Compound; Symmetry; Method; Result
Ba3Sr4O7; R-3m; r2SCAN+rVV10; volume of the unit cell (hexagonal axes, Z = 3) 783.3 Å³
rhombohedral Na4BaSb2; R-3m, No. 166; PET-OMat-S+D3(BJ) (machine-learned potential); cell volume (hexagonal axes, Z = 3) 635.9 Å³